DFT results

With HSEsol, we obtain for rhombohedral Sr$_2$NF (space group R$\bar{3}$m, no. 166) a cell volume (hexagonal axes) of 219.4 Å³, a number of atoms in the cell of 12 and a volume per atom of 18.28 Å³.
Calculations on hexagonal GaAlCu$_6$ (space group P$\bar{6}$m2, no. 187) with r2SCAN+SOC yield a cell volume of 96.80 Å³, a number of formula units Z of 1 and a volume per atom of 12.10 Å³.
Calculations on Cu with DFT (PBEsol) yield a cell volume of 45.05 Å³ and a number of atoms in the cell of 4.
With DFT (PBEsol), we obtain for cubic Fe$_3$CaO$_4$ (space group Pm$\bar{3}$m, no. 221) a cell volume (8 atoms) of 83.80 Å³.
With r2SCAN+U, we obtain for triclinic MoCoAc$_2$O$_6$ (space group P$\bar{1}$, no. 2) a cell volume of 133.6 Å³ and a number of formula units Z of 1.
With DFT (PBEsol), we obtain for Ba2Bi (space group I4/mmm) a cell volume (Z = 4) of 515.3 Å³ and a volume per atom of 42.94 Å³.
With r2SCAN+rVV10, we obtain for 10H-SiC (space group P3m1, no. 156) a cell volume (20 atoms) of 206.0 Å³ and a volume per atom of 10.30 Å³.
With DFT (r2SCAN), we obtain for Ra2SrCd6As6 (space group P-31m) a cell volume of 419.4 Å³, a number of atoms in the cell of 15 and a volume per atom of 27.96 Å³.
Calculations on Be4CdTe5 (space group I-4m2) with GFN1-xTB (tight binding) yield a cell volume of 472.9 Å³, a number of formula units Z of 2 and a volume per atom of 23.65 Å³.
With PW91, we obtain for rhombohedral Ta$_2$NaKO$_6$ (space group R3, no. 146) a cell volume (hexagonal axes) of 435.8 Å³ and a number of formula units Z of 3.
With PBEsol+D4, we obtain for tetragonal ZnNa$_2$SiSe$_4$ (space group I$\bar{4}$2m, no. 121) a cell volume of 340.2 Å³, a number of atoms in the cell of 16 and a volume per atom of 21.26 Å³.
Calculations on monoclinic Sc$_2$Mg$_2$Se$_5$ (space group C2/m, no. 12) with r2SCAN+rVV10 yield a cell volume (Z = 2) of 406.4 Å³.